| Formula | Symmetry | Method | Bulk modulus B [GPa] |
|---|---|---|---|
| BaCu2SiTe4 | No. 9 | r2SCAN+rVV10 | 35 |